Crystal, Space group, Case, Theory, Result
La₂Al₃Ge₄, No. 64, "(001) slab, half a plane of Al termination above Ge", r2SCAN meta-GGA, outward shift δz of outer Al atoms with respect to mid-slab -0.16 angstrom
Hf₃Ni₄Sb₄, No. 121, "(100) slab, 2 Ni termination above Hf₃Sb₄", r2SCAN meta-GGA, outward shift δz of outer Ni atoms with respect to mid-slab -0.22 angstrom
Zr3ON, R-3, "(10-11) surface, ending in Zr over O", r2SCAN meta-GGA, outward shift δz of outer Zr atoms with respect to mid-slab -0.19 angstrom
ScSe₂, No. 12, "(001) slab, Se termination above ScSe", r2SCAN meta-GGA, outward shift δz of outer Se atoms with respect to mid-slab 0.00 angstrom
spinel ZnCr2S4, Fd-3m, "(110) surface, ending in half a plane of S over half a plane of Cr, half a plane of S and ZnCrS2", r2SCAN meta-GGA, outward shift δz of outer S atoms with respect to mid-slab 0.03 angstrom
Ir₂NiSi, No. 140, "(101) slab, Ir termination above NiSi", r2SCAN meta-GGA, outward shift δz of outer Ir atoms with respect to mid-slab -0.15 angstrom
K₂(OH)Br, No. 11, "(012) slab, KHBr termination above O", r2SCAN meta-GGA, outward shift δz of outer Br atoms with respect to mid-slab 0.03 angstrom; outward shift δz of outer H atoms with respect to mid-slab 0.01 angstrom; outward shift δz of outer K atoms with respect to mid-slab -0.08 angstrom
Ge₅Te₆, No. 12, "(101̄) slab, Ge₅Te₆ termination above Ge₅Te₆", r2SCAN+rVV10, outward shift δz of outer Ge atoms with respect to mid-slab -0.20 angstrom
C₉H₉ClCuN₅, No. 2, "(011) slab, H termination above half a plane of H and C", r2SCAN+rVV10, outward shift δz of outer H atoms with respect to mid-slab -0.01 angstrom
Sr₂WO₅, No. 15, "(100) slab, Sr termination above 2 O", r2SCAN meta-GGA, outward shift δz of outer Sr atoms with respect to mid-slab -0.21 angstrom
NbCoRuZn, F-43m, "(100) surface, ending in half a plane of CoRu over NbZn", r2SCAN meta-GGA, outward shift δz of outer Co atoms with respect to mid-slab -0.20 angstrom; outward shift δz of outer Ru atoms with respect to mid-slab -0.19 angstrom
TbCo₄B, No. 191, "(101̄1) slab, half a plane of Tb termination above Co", r2SCAN meta-GGA, outward shift δz of outer Tb atoms with respect to mid-slab -0.03 angstrom
Y₃Mg₃AgAu₂, No. 189, "(101̄0) slab, half a plane of YMgAg termination above Mg", r2SCAN meta-GGA, outward shift δz of outer Ag atoms with respect to mid-slab -0.15 angstrom; outward shift δz of outer Y atoms with respect to mid-slab -0.38 angstrom; outward shift δz of outer Mg atoms with respect to mid-slab -0.21 angstrom
Sr₃Mg₂In, No. 164, "(112̄0) slab, Sr₃Mg₂In termination above Sr₃Mg₂In", r2SCAN meta-GGA, outward shift δz of outer In atoms with respect to mid-slab -0.31 angstrom
In₂GeSe₄, No. 12, "(110) slab, Se termination above In", r2SCAN+rVV10, outward shift δz of outer Se atoms with respect to mid-slab 0.03 angstrom
Sr2P2S6, P21/c, "(010) surface, ending in S over S", r2SCAN meta-GGA, outward shift δz of outer S atoms with respect to mid-slab -0.06 angstrom